{"formula": "orthorhombic Cu4O(AsO4)2", "xc": "r2SCAN", "net magnetization [μB per atom]": 0.00}
{"formula": "GaAlSe3", "sg": "Cmc21", "xc": "r2SCAN+rVV10", "calculated hydrostatic deformation potential of the lowest direct gap (dE/d ln V) [eV]": 3.46, "bulk modulus B [GPa]": 31.9}